Simulation summary

[r2SCAN meta-GGA] PdAu5Zn8 in I-4: mean atoms-in-molecules (AIM) basin volume for Pd = 19.0 Å³, mean atoms-in-molecules (AIM) basin volume for Au = 21.8 Å³, mean atoms-in-molecules (AIM) basin volume for Zn = 12.3 Å³
[r²SCAN+rVV10] PdCrSe4 in C2/m: mean atoms-in-molecules (AIM) basin volume for Pd = 15.5 Å³, mean atoms-in-molecules (AIM) basin volume for Cr = 10.4 Å³, mean atoms-in-molecules (AIM) basin volume for Se = 24.0 Å³
[r2SCAN meta-GGA] KBeAsO4 in I-4: mean atoms-in-molecules (AIM) basin volume for K = 18.4 Å³, mean atoms-in-molecules (AIM) basin volume for Be = 1.4 Å³, mean atoms-in-molecules (AIM) basin volume for As = 7.8 Å³, mean atoms-in-molecules (AIM) basin volume for O = 16.7 Å³
[r²SCAN+rVV10] Mg3Si4O10(OH)2 in P-1: mean atoms-in-molecules (AIM) basin volume for Mg = 4.5 Å³, mean atoms-in-molecules (AIM) basin volume for H = 3.1 Å³, mean atoms-in-molecules (AIM) basin volume for Si = 2.7 Å³, mean atoms-in-molecules (AIM) basin volume for O = 15.6 Å³
[r2SCAN meta-GGA] Ca6AuZn in I4/mmm: mean atoms-in-molecules (AIM) basin volume for Ca = 28.5 Å³, mean atoms-in-molecules (AIM) basin volume for Au = 46.9 Å³, mean atoms-in-molecules (AIM) basin volume for Zn = 44.8 Å³
[r2SCAN meta-GGA] Ni8RuPt2 in P-1: mean atoms-in-molecules (AIM) basin volume for Ni = 10.4 Å³, mean atoms-in-molecules (AIM) basin volume for Ru = 14.0 Å³, mean atoms-in-molecules (AIM) basin volume for Pt = 16.5 Å³
[r2SCAN meta-GGA] Sc2Zn6Ge3 in P-62m: mean atoms-in-molecules (AIM) basin volume for Sc = 12.7 Å³, mean atoms-in-molecules (AIM) basin volume for Zn = 15.0 Å³, mean atoms-in-molecules (AIM) basin volume for Ge = 23.0 Å³
[r2SCAN meta-GGA] NaTl2SbO6 in R3: mean atoms-in-molecules (AIM) basin volume for Na = 7.7 Å³, mean atoms-in-molecules (AIM) basin volume for Tl = 16.7 Å³, mean atoms-in-molecules (AIM) basin volume for Sb = 9.2 Å³, mean atoms-in-molecules (AIM) basin volume for O = 13.9 Å³
[r2SCAN meta-GGA] WNiIr2 in I4/mmm: mean atoms-in-molecules (AIM) basin volume for W = 12.4 Å³, mean atoms-in-molecules (AIM) basin volume for Ni = 10.2 Å³, mean atoms-in-molecules (AIM) basin volume for Ir = 16.1 Å³
[r2SCAN meta-GGA] Ti2TaNb2B6 in Cmmm: mean atoms-in-molecules (AIM) basin volume for Ti = 9.3 Å³, mean atoms-in-molecules (AIM) basin volume for Ta = 11.5 Å³, mean atoms-in-molecules (AIM) basin volume for Nb = 13.7 Å³, mean atoms-in-molecules (AIM) basin volume for B = 9.6 Å³
[r2SCAN meta-GGA] Cm2O2(CN2) in P-3m1: average QTAIM atomic volume of Cm = 17.9 Å³, mean atoms-in-molecules (AIM) basin volume for C = 8.0 Å³, mean atoms-in-molecules (AIM) basin volume for O = 13.5 Å³, mean atoms-in-molecules (AIM) basin volume for N = 18.0 Å³
[r²SCAN+U] NpZrO3 in Pmc21: mean atoms-in-molecules (AIM) basin volume for Np = 18.4 Å³, mean atoms-in-molecules (AIM) basin volume for Zr = 11.9 Å³, mean atoms-in-molecules (AIM) basin volume for O = 12.3 Å³
[r2SCAN meta-GGA] Sr3Ni6Sb4P2 in Immm: mean atoms-in-molecules (AIM) basin volume for Sr = 18.2 Å³, mean atoms-in-molecules (AIM) basin volume for Ni = 14.4 Å³, mean atoms-in-molecules (AIM) basin volume for Sb = 28.1 Å³, mean atoms-in-molecules (AIM) basin volume for P = 18.0 Å³
[r²SCAN+rVV10] Li2SrI4 in C2/m: mean atoms-in-molecules (AIM) basin volume for Li = 4.2 Å³, mean atoms-in-molecules (AIM) basin volume for Sr = 20.5 Å³, mean atoms-in-molecules (AIM) basin volume for I = 58.7 Å³
[r2SCAN meta-GGA] LaAsP in P21/c: mean atoms-in-molecules (AIM) basin volume for La = 21.8 Å³, mean atoms-in-molecules (AIM) basin volume for As = 24.2 Å³, mean atoms-in-molecules (AIM) basin volume for P = 26.6 Å³
[r2SCAN meta-GGA] ZnBeS2 in Cm: mean atoms-in-molecules (AIM) basin volume for Zn = 12.6 Å³, mean atoms-in-molecules (AIM) basin volume for Be = 2.1 Å³, mean atoms-in-molecules (AIM) basin volume for S = 26.3 Å³
[r2SCAN meta-GGA] V12CrGa3 in Pmmm: mean atoms-in-molecules (AIM) basin volume for V = 12.2 Å³, mean atoms-in-molecules (AIM) basin volume for Cr = 15.3 Å³, mean atoms-in-molecules (AIM) basin volume for Ga = 17.2 Å³
[r²SCAN+rVV10] RbAg5Cl8 in P-1: mean atoms-in-molecules (AIM) basin volume for Rb = 29.1 Å³, mean atoms-in-molecules (AIM) basin volume for Ag = 17.9 Å³, mean atoms-in-molecules (AIM) basin volume for Cl = 26.7 Å³
[r2SCAN meta-GGA] SrMg4Ni in Pmma: mean atoms-in-molecules (AIM) basin volume for Sr = 23.3 Å³, mean atoms-in-molecules (AIM) basin volume for Mg = 17.1 Å³, mean atoms-in-molecules (AIM) basin volume for Ni = 52.3 Å³
[r²SCAN+U] CaFeO2I in C2/m: mean atoms-in-molecules (AIM) basin volume for Ca = 13.8 Å³, mean atoms-in-molecules (AIM) basin volume for Fe = 8.9 Å³, mean atoms-in-molecules (AIM) basin volume for O = 14.7 Å³, mean atoms-in-molecules (AIM) basin volume for I = 53.1 Å³
[r2SCAN meta-GGA] Sc2Mg2Tc in I4/mmm: mean atoms-in-molecules (AIM) basin volume for Sc = 13.1 Å³, mean atoms-in-molecules (AIM) basin volume for Mg = 22.6 Å³, mean atoms-in-molecules (AIM) basin volume for Tc = 32.8 Å³
[r2SCAN meta-GGA] Zn2InAl2 in I4/mmm: mean atoms-in-molecules (AIM) basin volume for Zn = 20.4 Å³, mean atoms-in-molecules (AIM) basin volume for In = 22.8 Å³, mean atoms-in-molecules (AIM) basin volume for Al = 13.9 Å³
[r2SCAN meta-GGA] Ni2Pd8Ag in C2/m: mean atoms-in-molecules (AIM) basin volume for Ni = 11.0 Å³, mean atoms-in-molecules (AIM) basin volume for Pd = 15.4 Å³, mean atoms-in-molecules (AIM) basin volume for Ag = 14.9 Å³
[r2SCAN meta-GGA] Zr3CoC in Cmcm: mean atoms-in-molecules (AIM) basin volume for Zr = 15.4 Å³, mean atoms-in-molecules (AIM) basin volume for Co = 22.9 Å³, mean atoms-in-molecules (AIM) basin volume for C = 14.8 Å³